Simulation summary

With r²SCAN, we obtain for SrCo2As2 in I4/mmm a cell volume of 182.3 Å³ and a number of formula units Z of 2.

Calculations on Mg4Ag15In in #123 with r²SCAN yield a unit-cell volume of 353.0 Å³ and a number of formula units Z of 1.

Calculations on MgScNb2N4 in #10 with r²SCAN yield a cell volume (Z = 1) of 85.20 Å³ and a volume per atom of 10.65 Å³.

Calculations on VMoCr14 in #65 with r²SCAN yield a unit cell volume (Z = 2) of 420.8 Å³.

Calculations on AgLi2PSe4 in #121 with SCAN0 yield a unit cell volume (16 atoms) of 365.3 Å³.

With MS2, we obtain for AgAlO2 in #194 a unit cell volume (Z = 2) of 88.29 Å³ and a volume per atom of 11.04 Å³.

With r²SCAN, we obtain for UFe6Ge6 in #191 (remark: doubtful) a volume of the unit cell of 187.5 Å³ and a number of atoms in the cell of 13.

With r²SCAN+rVV10, we obtain for Sr3GeSe4 in #25 a volume of the unit cell of 232.1 Å³ and a number of formula units Z of 1.